{"formula": "Gd3RuO7", "sg": "Cmc21", "xc": "r2SCAN meta-GGA", "thermal pressure at 300 K (a) [MPa/K]": 2.9, "thermal pressure at 300 K (b) [MPa/K]": -0.20, "thermal pressure at 300 K (c) [MPa/K]": 3.7}
{"formula": "hexagonal Zr5Sb4", "sg": "P63/mcm", "xc": "r2SCAN meta-GGA", "thermal pressure at 300 K (a) [MPa/K]": 3.4, "thermal pressure at 300 K (b) [MPa/K]": 3.4, "thermal pressure at 300 K (c) [MPa/K]": 4.0}